First-principles data

Crystal	Space group	Case	Functional	Result	lab value
La<sub>6</sub>As<sub>2</sub>PS<sub>3</sub>	C2/m	-	r2SCAN+rVV10	shear modulus 45.9 GPa; Young's modulus 116 GPa; Poisson ratio 0.26; density 5.68 g/cm³; hydrostatic bulk modulus 79.7 GPa; universal anisotropy index 1.3	-
Cs<sub>2</sub>BiSb	P2<sub>1</sub>2<sub>1</sub>2<sub>1</sub>	-	r2SCAN+rVV10	shear modulus 5 GPa; Young's modulus 14 GPa	-
lithium vanadium oxyfluoride (Li<sub>2</sub>VO<sub>2</sub>F)	P-3m1	-	r2SCAN+U	shear modulus 72 GPa; Young's modulus 178 GPa	-
In<sub>2</sub>AsSe	R-3m	-	DFT (r2SCAN)	shear modulus 35.8 GPa; Young's modulus 91.2 GPa; Poisson ratio 0.27; density 6.70 g/cm³; hydrostatic bulk modulus 66.9 GPa; universal anisotropy index 0.02	-
Rb4HgP2	R-3m	-	DFT (r2SCAN)	shear modulus 7 GPa; Young's modulus 19 GPa	-
MnNi<sub>6</sub>As	P4/mmm	-	r2SCAN+rVV10	shear modulus 92 GPa; Young's modulus 238 GPa	-
Sc<sub>4</sub>NiZn<sub>3</sub>	P4/mmm	-	DFT (r2SCAN)	shear modulus 46.9 GPa; Young's modulus 120 GPa; Poisson ratio 0.28; density 5.10 g/cm³; hydrostatic bulk modulus 89.5 GPa; universal anisotropy index 0.82	-
MnFeB3	Cmcm	-	DFT (r2SCAN)	shear modulus 170 GPa; Young's modulus 408 GPa; Poisson ratio 0.20; density 6.04 g/cm³; hydrostatic bulk modulus 219 GPa; universal anisotropy index 0.18	-
Pt8Ga2As	P4/mmm	-	DFT (r2SCAN)	shear modulus 75.1 GPa; Young's modulus 203 GPa; Poisson ratio 0.35; density 17.3 g/cm³; hydrostatic bulk modulus 224 GPa; universal anisotropy index 0.31	-
Ti<sub>3</sub>Ni<sub>2</sub>Ga<sub>3</sub>	P-62m	-	DFT (r2SCAN)	shear modulus 72.9 GPa; Young's modulus 187 GPa; Poisson ratio 0.28; density 6.78 g/cm³; hydrostatic bulk modulus 144 GPa; universal anisotropy index 0.44	-
potassium nitrate phase II	-	-	DFT (r2SCAN)	shear modulus 9 GPa; Young's modulus 24 GPa	shear modulus 7.17 GPa, Young's modulus 18.9 GPa
YPdPtIn	P-3m1	-	DFT (r2SCAN)	shear modulus 37.3 GPa; Young's modulus 101 GPa; Poisson ratio 0.36; density 10.4 g/cm³; hydrostatic bulk modulus 119 GPa; universal anisotropy index 0.07	-
nickel metaborate (NiB<sub>2</sub>O<sub>4</sub>)	C2/c	-	r2SCAN+U	shear modulus 125 GPa; Young's modulus 313 GPa	-
CrNi<sub>4</sub>Zn<sub>3</sub>	P4/mmm	-	DFT (r2SCAN)	shear modulus 73.2 GPa; Young's modulus 191 GPa; Poisson ratio 0.31; density 8.63 g/cm³; hydrostatic bulk modulus 164 GPa; universal anisotropy index 2.8	-
Ca<sub>4</sub>InGe<sub>4</sub>	C2/c	-	DFT (r2SCAN)	shear modulus 37.3 GPa; Young's modulus 89.9 GPa; Poisson ratio 0.21; density 4.26 g/cm³; hydrostatic bulk modulus 50.8 GPa; universal anisotropy index 0.03	-
Sc<sub>6</sub>Co<sub>2</sub>Ge	Immm	-	DFT (r2SCAN)	shear modulus 43 GPa; Young's modulus 111 GPa	-
MgNiPdSn	F-43m	-	DFT (r2SCAN)	shear modulus 42.7 GPa; Young's modulus 115 GPa; Poisson ratio 0.35; density 8.21 g/cm³; hydrostatic bulk modulus 127 GPa; universal anisotropy index 2.3	-
ScZrAs<sub>2</sub>	R-3m	-	DFT (r2SCAN)	shear modulus 66.2 GPa; Young's modulus 165 GPa; Poisson ratio 0.25; density 5.84 g/cm³; hydrostatic bulk modulus 108 GPa; universal anisotropy index 0.88	-
Zr<sub>2</sub>FeCo<sub>2</sub>	Immm	-	DFT (r2SCAN)	shear modulus 43.7 GPa; Young's modulus 119 GPa; Poisson ratio 0.36; density 7.58 g/cm³; hydrostatic bulk modulus 144 GPa; universal anisotropy index 0.39	-
YIr<sub>2</sub>Ga<sub>2</sub>	P4/nmm	-	DFT (r2SCAN)	shear modulus 34 GPa; Young's modulus 96 GPa	-
C<sub>6</sub>H<sub>7</sub>BrO<sub>4</sub>	P2<sub>1</sub>	-	r2SCAN+rVV10	shear modulus 6.3 GPa; Young's modulus 15.7 GPa; Poisson ratio 0.25; density 2.03 g/cm³; hydrostatic bulk modulus 10.5 GPa; universal anisotropy index 2.4	-
LiLaTe<sub>2</sub>	R-3m	-	r2SCAN+rVV10	shear modulus 17 GPa; Young's modulus 43 GPa	-
anti-bixbyite calcium nitride	-	-	DFT (r2SCAN)	shear modulus 36.1 GPa; Young's modulus 93.0 GPa; Poisson ratio 0.29; density 2.66 g/cm³; hydrostatic bulk modulus 72.8 GPa; universal anisotropy index 0.00	density 2.63 g/cm³ (cubic, X-ray)
FePdIrO<sub>6</sub>	P-31c	-	r2SCAN+U	shear modulus 89.9 GPa; Young's modulus 233 GPa; Poisson ratio 0.30; density 7.96 g/cm³; hydrostatic bulk modulus 186 GPa; universal anisotropy index 0.37	-
Ba<sub>2</sub>Zn(BO<sub>3</sub>)<sub>2</sub>	C2/m	-	DFT (r2SCAN)	shear modulus 32.0 GPa; Young's modulus 85.3 GPa; Poisson ratio 0.33; density 5.47 g/cm³; hydrostatic bulk modulus 69.4 GPa; universal anisotropy index 3.9	-
manganese bismuth selenide (Bi<sub>2</sub>MnSe<sub>4</sub>)	Fd-3m	-	r2SCAN+rVV10	shear modulus 15.7 GPa; Young's modulus 43.0 GPa; Poisson ratio 0.37; density 6.52 g/cm³; hydrostatic bulk modulus 55.6 GPa; universal anisotropy index 0.31	-
B<sub>6</sub>C	C2/m	-	DFT (r2SCAN)	shear modulus 170 GPa; Young's modulus 405 GPa	-
MgTi<sub>4</sub>Fe<sub>3</sub>Co<sub>2</sub>	R-3m	spin-restricted	DFT (r2SCAN)	shear modulus 105 GPa; Young's modulus 264 GPa	-
AuSn<sub>4</sub>Te<sub>5</sub>	I4/mmm	-	r2SCAN+rVV10	shear modulus 23.9 GPa; Young's modulus 62.1 GPa; Poisson ratio 0.30; density 7.34 g/cm³; hydrostatic bulk modulus 51.5 GPa; universal anisotropy index 2.9	-
RuPt<sub>8</sub>	I4/mmm	-	DFT (r2SCAN)	shear modulus 82 GPa; Young's modulus 221 GPa	-
TiVCP	P6<sub>3</sub>mc	-	DFT (r2SCAN)	shear modulus 156 GPa; Young's modulus 376 GPa; Poisson ratio 0.21; density 5.02 g/cm³; hydrostatic bulk modulus 215 GPa; universal anisotropy index 0.30	-
Sc<sub>4</sub>P<sub>3</sub>Te	P6<sub>3</sub>/mmc	-	DFT (r2SCAN)	shear modulus 64.3 GPa; Young's modulus 157 GPa; Poisson ratio 0.22; density 4.10 g/cm³; hydrostatic bulk modulus 93.1 GPa; universal anisotropy index 0.11	-